| crystal | symmetry | theory | ⟨V_Bader⟩(Cs) [Å³] | ⟨V_Bader⟩(Y) [Å³] | ⟨V_Bader⟩(Mn) [Å³] | ⟨V_Bader⟩(Cl) [Å³] |
|---|---|---|---|---|---|---|
| trigonal Cl6 Cs1 Mn1 Y1 | No. 149 | r2SCAN+U+rVV10 | 39.1 | 13.9 | 11.4 | 33.9 |